Calculated properties

[r²SCAN] SrCa2Co3N3 (space group P42/mmc): MFP below which phonons contribute 50% of κ_lat at 300 K (r²SCAN, BTE) = 26.5 nm, four-phonon (4ph) share of scattering among the phonons responsible for heat transport at 300 K from the Peierls–Boltzmann equation in r2SCAN = 4.8 %
[r²SCAN] monoclinic BaZn2(AsO4)2 (space group P2_1/c, no. 14): MFP below which phonons contribute 50% of κ_lat at 300 K (r²SCAN, BTE) = 20.9 nm, four-phonon (4ph) share of scattering among the phonons responsible for heat transport at 300 K from the Peierls–Boltzmann equation in r2SCAN = 32.9 %